{"compound": "MoW2N3", "space_group": "I4/mmm", "method": "DFT (PBEsol)", "volume of the unit cell [Å³]": 121.9, "number of formula units Z": 2}
{"compound": "Sr₃ZrSn₂O₉", "space_group": "Cmmm", "method": "r2SCAN meta-GGA", "volume of the unit cell [Å³]": 412.0, "number of atoms in the cell": 30, "volume per atom [Å³]": 13.73}